{"formula": "orthorhombic K₇PaP₄", "sg": "Pmn2₁, no. 31", "xc": "r2SCAN+rVV10", "minimum protactinium–phosphorus bond distance d_min [Å]": 2.62, "minimum potassium–phosphorus bond distance d_min [Å]": 3.15, "nearest-neighbour K–K distance [Å]": 3.28}
{"formula": "Ba2HfVO6", "sg": "I4/mmm", "xc": "r2SCAN+U", "volume per atom [Å³/atom]": 13.4}
{"formula": "monoclinic Rb₂PaUTe₄", "sg": "P2/m, no. 10", "xc": "r2SCAN+rVV10", "volume per atom [Å³/atom]": 37.7}
{"formula": "Tl4Zn3F10", "sg": "I4/mmm", "xc": "r2SCAN meta-GGA", "ΔE_hull [meV/atom]": 0.0, "atomisation energy per atom [eV per atom]": 3.56, "crystallographic density D_x [g/cc]": 7.76, "formation enthalpy with spin-orbit coupling [eV per atom]": -2.249}
{"formula": "monoclinic Mn₂Sc₂S₅", "sg": "C2/m, no. 12", "xc": "r2SCAN+rVV10", "formation energy from the elements [eV per atom]": -1.70}
{"formula": "monoclinic Ba₄LaPt₃O₁₂", "sg": "C2/m, no. 12", "xc": "r2SCAN meta-GGA", "density of states at the Fermi level with spin-orbit coupling [per eV per atom]": 0.36}
{"formula": "monoclinic C₁₀H₁₂BrNO₃S", "sg": "P2₁, no. 4", "xc": "r2SCAN+rVV10", "carbon 2p occupation number per atom": 2.9, "barycentre of the filled part of the C 2p band referenced to the valence band edge E_v [eV]": -4.96, "hydrogen 1s occupation number per atom": 0.7, "barycentre of the filled part of the H 1s band referenced to the valence band edge E_v [eV]": -5.40, "oxygen 2p occupation number per atom": 4.7, "barycentre of the filled part of the O 2p band referenced to the valence band edge E_v [eV]": -3.48}
{"formula": "monoclinic Y₃LuGaB₃", "sg": "Cm, no. 8", "xc": "SG4", "volume per atom [Å³/atom]": 17.8}
{"formula": "orthorhombic CsMgScS₃", "sg": "Cmcm, no. 63", "xc": "r2SCAN+rVV10", "magnitude of C_Q(Mg) [MHz]": 6.08, "highest ν_NQR(Mg) [MHz]": 1.75, "principal EFG component V_zz at the Sc site [×10²¹ V/m²]": 2.38, "asymmetry parameter η of the Sc EFG tensor": 0.50, "magnitude of C_Q(Sc) [MHz]": 12.6, "highest ν_NQR(Sc) [MHz]": 2.64}
{"formula": "tetragonal CaAg₂Ge", "sg": "P4/nmm, no. 129", "xc": "r2SCAN meta-GGA", "Drude plasma frequency [eV]": 1.02, "√⟨v_F²⟩ [×10⁵ m/s]": 3.75, "λ × ρ_0 [×10⁻¹⁶ Ω m²]": 237, "ω_p,min [eV]": 0.45, "largest intraband plasma frequency [eV]": 1.21, "figure of merit ρλ along the optimal transport axis [×10⁻¹⁶ Ω m²]": 178}
{"formula": "CdI2-type IrTe₂", "xc": "r2SCAN+rVV10", "iridium 5d occupation number per atom": 8.1, "iridium 5d band centre (filled states only, Fermi level at zero) [eV]": -2.70, "tellurium 5s occupation number per atom": 1.8, "tellurium 5s band centre (filled states only, Fermi level at zero) [eV]": -11.57, "tellurium 5p occupation number per atom": 4.0, "tellurium 5p band centre (filled states only, Fermi level at zero) [eV]": -3.44}
{"formula": "monoclinic CaZn₂(O₂)(PO₄)₂", "sg": "C2/c, no. 15", "xc": "r2SCAN meta-GGA", "ΔE_hull [meV/atom]": 36, "atomisation energy per atom [eV per atom]": 4.80, "crystallographic density D_x [g/cc]": 3.20}
{"formula": "ScZrGe4", "sg": "Amm2", "xc": "r2SCAN meta-GGA", "avg. Bader vol. (Sc) [Å³]": 11.2, "avg. Bader vol. (Zr) [Å³]": 14.6, "avg. Bader vol. (Ge) [Å³]": 21.0}
{"formula": "CaRu2Ge2", "sg": "I4/mmm", "xc": "r2SCAN meta-GGA", "plasma energy ħω_p [eV]": 3.0, "root mean square electron velocity on the Fermi surface [×10⁶ m/s]": 0.43, "logarithmic moment ω_ln of the Eliashberg function [meV]": 16, "ħω̄_2 [meV]": 20, "Eliashberg function moment 2∫ω α²F(ω) dω [meV²]": 78, "energy below which phonons contribute 50% of the EPC constant λ [meV]": 16}
{"formula": "rhombohedral ZnGeIn₄O₈", "sg": "R3m, no. 160", "xc": "DFT (PBEsol)", "G_Hill [GPa]": 45.92, "isotropic Young's modulus in the Voigt–Reuss–Hill (VRH) scheme [GPa]": 123.8, "elastic stiffness constant C11 [GPa]": 225.8, "elastic stiffness constant C12 [GPa]": 118.5, "elastic stiffness constant C13 [GPa]": 100.1, "elastic stiffness constant C33 [GPa]": 159.8}
{"formula": "interface between PtSi and Si(111), with Pd segregated at the interface", "xc": "r2SCAN meta-GGA", "areal energy density of the interface [J/m²]": 0.49}